Calculated properties

Within DFT-PBEsol, dicesium trisulfide (space group Cmc2$_1$, No. 36) is found to have a unit cell volume (Z = 4) of 661.7 Å³ and a volume per atom of 33.09 Å³. Ga$_2$PSb (space group Pmc2$_1$, No. 26) was studied in MACE-MPA-0+D3(BJ) (machine-learned potential), where its cell volume V equals 193.7 Å³ and its number of atoms in the cell equals 8. Within DFT-r2SCAN, KAlC$_2$O$_6$ (space group R$\bar{3}$, No. 148) is found to have a volume of the conventional unit cell (hexagonal axes, 30 atoms) of 341.1 Å³. Within vdW-DF2, cubic Laves phase NdIr$_2$ is found to have a volume of the unit cell of 494.9 Å³ and a number of formula units Z of 8. Within DFT-HSE06, Cu3Rh (space group Immm) is found to have a conventional cell volume (8 atoms) of 99.67 Å³. Within vdW-DF3-opt2, La$_2$Ru$_3$CoGa$_4$ (space group P$\bar{4}$m2, No. 115) is found to have a cell volume of 182.3 Å³ and a number of formula units Z of 1. Within MACE-MPA-0 (machine-learned potential), MnMoP$_2$ (space group P6$_3$/mmc, No. 194) is found to have a conventional cell volume (8 atoms) of 107.3 Å³ and a volume per atom of 13.41 Å³. Within DFT-r2SCAN, RuCoIrPtSi$_8$ (space group Pmm2, No. 25) is found to have a conventional cell volume of 174.2 Å³ and a number of formula units Z of 1. Within rVV10, SbPbF7 (space group P-1) is found to have a volume of the conventional unit cell (18 atoms) of 255.2 Å³. Lu$_2$AuCuGe$_2$ (space group P3m1, No. 156) was studied in DFT-PBEsol, where its unit-cell volume (6 atoms) equals 110.3 Å³. Within PET-OMat-S (machine-learned potential), MgTaNbO6 (space group P-421m) is found to have a unit-cell volume of 212.9 Å³ and a number of formula units Z of 2. zinc(II) chloride (space group Pnnm, No. 58) was studied in PBEsol+D3, where its unit cell volume equals 117.4 Å³ and its number of formula units Z equals 2. Within DFT-r2SCAN, Hf$_3$NbCN$_3$ (space group Pmmm, No. 47) is found to have a unit cell volume (Z = 1) of 92.84 Å³ and a volume per atom of 11.61 Å³. Ba$_2$CoO$_4$ (space group Cmcm, No. 63) was studied in DFT-r2SCAN, where its unit-cell volume (Z = 4) equals 513.0 Å³ and its volume per atom equals 18.32 Å³. Within PW91, MgSn2O5 (space group Cmcm) is found to have a cell volume V (Z = 4) of 444.3 Å³. Cs3TaO4 (space group Imm2) was studied in DFT-r2SCAN, where its unit cell volume (16 atoms) equals 421.3 Å³ and its volume per atom equals 26.33 Å³. Sc2SbAs (space group P63/mmc) was studied in DFT-r2SCAN, where its cell volume V equals 184.2 Å³ and its number of atoms in the cell equals 8. Y$_4$GaSi$_3$ (space group Cm, No. 8) was studied in PET-OMat-S (machine-learned potential), where its volume of the unit cell (16 atoms) equals 356.1 Å³ and its volume per atom equals 22.26 Å³. Within PET-OMat-S (machine-learned potential), CaScZn$_4$ (space group Pmmm, No. 47) is found to have a conventional cell volume (Z = 1) of 115.4 Å³ and a volume per atom of 19.24 Å³. La$_2$FeScO$_6$ (space group P4/mmm, No. 123) was studied in MACE-MPA-0 (machine-learned potential), where its unit cell volume equals 128.4 Å³ and its number of atoms in the cell equals 10. Within DFT-r2SCAN, BaIn$_4$Bi$_2$ (space group C2/m, No. 12) is found to have a unit cell volume (14 atoms) of 446.8 Å³. Tl$_2$SnF$_2$Cl$_4$ (space group C2/m, No. 12) was studied in rev-vdW-DF2, where its volume of the unit cell equals 447.3 Å³, its number of formula units Z equals 2 and its volume per atom equals 24.85 Å³. MgMoF$_8$ (space group P2$_1$2$_1$2, No. 18) was studied in r²SCAN+rVV10, where its conventional cell volume (Z = 8) equals 1014 Å³ and its volume per atom equals 12.68 Å³. Within DFT-r2SCAN, γ-sodium ferrite is found to have a conventional cell volume of 220.0 Å³, a number of formula units Z of 4 and a volume per atom of 13.75 Å³.